HSE06 + SOC predicts that the In₀.₅Ga₀.₅As₀.₃₁₂₅P₀.₆₈₇₅/In₀.₃₁₂₅Ga₀.₆₈₇₅As heterojunction on a (001) InP substrate has an electron barrier from the first layer into the second of -0.341 eV, a hole barrier from the first layer into the second of -0.217 eV, a computed first layer's gap of 1.147 eV and a computed second layer's gap of 0.589 eV.

r2SCAN+rVV10 gives Pb2Cu3O2(NO3)2(SeO3)2 [Cmc21] a rms displacement along one axis at 298 K (Pb) of 0.109 Å, a rms displacement along one axis at 298 K (Cu) of 0.102 Å, a rms displacement along one axis at 298 K (N) of 0.134 Å, a rms displacement along one axis at 298 K (Se) of 0.099 Å and a rms displacement along one axis at 298 K (O) of 0.148 Å.

HSE06 gives monoclinic BaCaCoN₂ [C2/m, #12] a computed band gap of 1.61 eV.

r²SCAN predicts that L21 TiCo₂Al (+3.6% (001) biaxial strain) has a net magnetic moment of 0.25 μB per atom. Measurements on unstrained TiCo2Al (L2_1, Fm-3m) find a saturation moment per atom of 0.175 μB.

r²SCAN predicts that CaRhSn [P-62m] has a states at the Fermi level of 0.47 per eV per atom.

r²SCAN predicts that rhombohedral MgZn₂WO₆ [R3, #146] has a powder d of 2.38 pm/V, a largest d with pump and harmonic polarised alike of 3.63 pm/V and a Miller ratio of 0.050 pm/V.

r2SCAN+rVV10 predicts that a-Ta₀.₃₉Ti₀.₃₃Zr₀.₂₈O₂.₂ (remark: a learned potential made the glass) has a harmonic heat capacity (500 K) of 0.478 J/(g K) and a harmonic heat capacity (600 K) of 0.495 J/(g K).

vdW-DF2 predicts that Cu_Co (site 1 of 3) in monoclinic IrCo₅Al₆ [C2/m, #12] (1 out of 15) has a density of states within about 0.4 eV of the Fermi level of 0.482 states/eV per atom.

r2SCAN shifted to the HSE06 gap gives monoclinic CsRuH₂F₈ [C2/m, #12] a refractive index at 589 nm (at 4° from a) of 1.51, a refractive index at 589 nm (nearly perpendicular to the ac plane) of 1.53 and a refractive index at 589 nm (perpendicular to the ab plane) of 1.57.

r²SCAN predicts that tetragonal TiZn₂In [P4/mmm, #123] has a states at the Fermi level of 0.42 per eV per atom.

r2SCAN + SOC gives monoclinic MgGa₂Br₄ [C2/m, #12] a valence spin splitting of 0.00 meV, a valence spin splitting coefficient α of 0.00 eV Å, a conduction spin splitting of 0.00 meV and a conduction spin splitting coefficient α of 0.00 eV Å.

r2SCAN+rVV10 predicts that trigonal NaMn₃Te₆ [P3̄m1, #164] has a largest atomic moment of 3.91 μB, a magnetisation of 0.46 T, a size of the spin polarisation at Fermi level of 81 % and a lead of parallel spins over the best other order of 9 meV per magnetic atom.

GW (G₀W₀@PBE) predicts that rock-salt zinc monoxide [Fm3̄m, #225] has a computed smallest direct gap of 3.417 eV. When ZnO (wurtzite, P63mc) is measured, the band gap is 3.35 eV (300 K, direct).

r2SCAN+rVV10 with HSE06 band edges gives F_Te in antifluorite dipotassium telluride a transition level above valence band (+1/0) of 2.07 eV and a transition level below conduction band (+1/0) of 0.93 eV.

PBEsol predicts that NbPtGe [P21/m] has a lowest optical phonon at the zone centre (negative if imaginary) of 87.42 cm⁻¹.

r2SCAN+U predicts that the (001) surface of K2V3O8 [P4bm] (remark: may be polar) has a surface energy of 0.41 J/m².